crystal & symmetry & case & method & remark & result & experiment \\
\hline
cubic Ho$_{4}$PdGa$_{12}$ & Im$\bar{3}$m, No. 229 & - & DFT (r2SCAN) & - & Fermi-level DOS projected onto Ho 5d orbitals (per eV per Ho atom) 0.22; Fermi-level DOS projected onto Pd 4d orbitals (per eV per Pd atom) 0.078; Fermi-level DOS projected onto Ga 4s orbitals (per eV per Ga atom) 0.050; Fermi-level DOS projected onto Ga 4p orbitals (per eV per Ga atom) 0.12 & - \\
tetragonal La$_{2}$Ni$_{4}$Ge$_{3}$Sb & P4mm, No. 99 & - & DFT (r2SCAN) & - & reflectance at 450 nm 38 %; reflectance at 550 nm 42 %; reflectance at 633 nm 47 %; reflectance at 650 nm 47 % & - \\
rutile GeO$_{2}$ & P4$_{2}$/mnm, No. 136 & oxygen vacancy, in the growth that favours it most & r²SCAN with HSE06 band edges & further charges may be stable & formation energy with the Fermi level at midgap 1.19 eV & - \\
Pt(111) on SrF2(111) (fluorite structure) & - & - & r²SCAN+rVV10 & this method failed a lab check: a work of adhesion's change between two substrates & work of separation 0.53 J/m2; work of adhesion (lesser of the work of separation and twice the metal surface energy) 0.53 J/m2; wetting angle θ 138 deg & - \\
KBa3Sn2TaO10 & P4/mmm & - & DFT (r2SCAN) & - & formation enthalpy -2.7 eV per atom & - \\
orthorhombic BaFe$_{2}$(P$_{2}$O$_{7}$)F$_{2}$ & Pmmn, No. 59 & at 300 K & r²SCAN+U & - & third-order anharmonic force in classically sampled thermal configurations as a percent of the harmonic force 14; percentage of the inverse lifetime of heat-carrying phonons due to four-phonon collisions 14; coherence contribution to lattice thermal conductivity in percent 23 & - \\
orthorhombic Li$_{5}$NIBr & Imm2, No. 44 & - & DFT (r2SCAN) & - & mean Li Bader volume 3.9 Å3; mean N Bader volume 35.1 Å3; mean I Bader volume 51.6 Å3; mean Br Bader volume 44.0 Å3 & - \\
MnH₂CPO₆ & C2/m & - & r²SCAN+U & without LO-TO splitting & ω$_{max}$(Γ) 3180 cm^-1 & - \\
Ba2SrAlO & P4/mmm & - & hybrid DFT (HSE06) & - & K$_{0}$ 35 GPa & - \\
orthorhombic Ba$_{3}$Cu$_{2}$Ga & Cmcm, No. 63 & - & DFT (r2SCAN) & the magnetic order is undecided & total magnetic moment per atom 0.0 Bohr magnetons per atom & - \\
tetragonal BaTiO$_{3}$ & - & interstitial sodium atom, in the growth that favours it most & r²SCAN with HSE06 band edges & By its imaginary polar vibration the perfect crystal would distort at 0 K, and these numbers are for the undistorted form & ΔE$_{f}$(q = 0) with the Fermi energy at the VBM 3.24 eV & - \\
CsNaMoCl6 & P312 & +2.4% biaxial strain in the (0001) plane, other dimensions held & hybrid DFT (HSE06) & - & largest local spin magnetic moment μ$_{spin}$ 1.714 Bohr magnetons & - \\
tetragonal CaAgAsO$_{4}$ & I$\bar{4}$, No. 82 & - & r²SCAN + SOC & - & energy separation of the spin-split valence bands 3 meV; linear spin-splitting coefficient for holes 0.05 eV Å; conduction band spin-splitting energy 0.00 meV & - \\
tetragonal MgPt$_{2}$In & I4/mmm, No. 139 & - & hybrid DFT (HSE06) & - & cell volume per atom 16 Å^3/atom & - \\
rhombohedral AuAlS$_{2}$ & R$\bar{3}$m, No. 166 & electron carriers & r²SCAN + SOC & - & thermopower S with 1e+18 carriers/cm³ at 300 K -458 μV/K; thermopower S with 1e+19 carriers/cm³ at 300 K -264 μV/K; thermopower S with 1e+20 carriers/cm³ at 300 K -97 μV/K; thermopower S with 1e+21 carriers/cm³ at 300 K -23 μV/K & - \\
monoclinic NaNi$_{2}$(SeO$_{4}$)$_{2}$(OH)·H$_{2}$O & Cm, No. 8 & - & r²SCAN+U & - & mean Na Bader volume 8.8 Å3; mean Ni Bader volume 8.9 Å3; mean H Bader volume 1.4 Å3; mean Se Bader volume 8.1 Å3; mean O Bader volume 14.2 Å3 & - \\
monoclinic CuOsO$_{4}$ & P2/c, No. 13 & - & DFT (r2SCAN) & - & DOS at E$_{F}$ with SOC 0.43 per eV per atom; E$_{coh}$ (SOC) 4.81 eV per atom & - \\
monoclinic C$_{16}$H$_{10}$F$_{2}$N$_{2}$ & P2$_{1}$/c, No. 14 & - & r²SCAN+rVV10 & - & CBM effective mass 3.10 mₑ & - \\
rhombohedral RbAsF$_{6}$ & R$\bar{3}$, No. 148 & - & DFT (r2SCAN) & - & average phonon frequency of the Rb atoms 74 cm^-1; average phonon frequency of the As atoms 349 cm^-1; average phonon frequency of the F atoms 344 cm^-1 & - \\
HfVNi2Ge2 & Pmm2 & 1 + 1 superlattice & DFT (PBEsol) & - & cell volume per atom 14 Å^3/atom & - \\
Ba2AuCu & Amm2 & (010) surface, 9.1 Å film & DFT (PBEsol) & - & E$_{surf}$ 0.6 J/m2 & - \\
orthorhombic NiIrSn$_{2}$ & Pmma, No. 51 & - & DFT (r2SCAN) & - & calculated band-gap energy 0.0 eV & - \\
tetragonal La$_{2}$Pt$_{3}$ZnAl$_{4}$ & P$\bar{4}$m2, No. 115 & - & DFT (r2SCAN) & - & K$_{0}$ 114 GPa & - \\
orthorhombic Co$_{5}$Ni$_{6}$Ir & Immm, No. 71 & - & DFT (r2SCAN) & - & Fermi-level DOS projected onto Co 3d orbitals (per eV per Co atom) 0.66; Fermi-level DOS projected onto Ni 3d orbitals (per eV per Ni atom) 0.45; Fermi-level DOS projected onto Ir 5d orbitals (per eV per Ir atom) 0.56 & - \\
orthorhombic BiCuS & Pnma, No. 62 & - & r²SCAN+rVV10 & - & cell volume per atom 23 Å^3/atom & - \\
hexagonal Ti$_{2}$(CN$_{2}$)$_{3}$ & P6$_{3}$22, No. 182 & double counting: fixed, bands: r2scan, kelvin: 600 & r²SCAN+DMFT at 600 K with a fixed double counting & - & magnetic-ion contribution to the states at the poorer edge of the DMFT gap (0 if there is no gap or a wide band sets it) 0.00 % & - \\
hydrophilite (CaCl$_{2}$) & - & - & r²SCAN+rVV10 & - & K$_{0}$ 28 GPa & - \\
tetragonal CaNi$_{4}$SiP$_{2}$ & P4/mmm, No. 123 & - & DFT (PBEsol) & - & lowest q = 0 optical phonon frequency ν$_{opt}$ (minus sign if imaginary) 124.8 cm^-1; ρ$_{ph}$(300 K) in the ab plane 15.91 μΩ·cm; e-ph resistivity at 300 K (I ∥ c) 22.46 μΩ·cm; dimensionless electron–phonon coupling λ$_{el}$-ph 0.316; mean free path of electrons at 300 K 7.261 nm & - \\
trigonal ordered Ga$_{0.5}$Al$_{0.5}$N & P3m1, No. 156 & - & PET-MAD-S 1.6+D3(BJ) (machine-learned potential) & - & cell volume per atom 11 Å^3/atom & - \\
triclinic ZnMn$_{2}$GaO$_{6}$ & P1, No. 1 & - & r²SCAN+U & - & magnetization 0.83 T & - \\
calcite-type FeCO$_{3}$ & - & - & r²SCANh & - & K$_{0}$ 128 GPa & bulk modulus 123.7 GPa (siderite) \\
Zr3Ru3Si2Ge & P-62c & - & PET-OMAD-S (machine-learned potential) & - & K$_{0}$ 184 GPa & - \\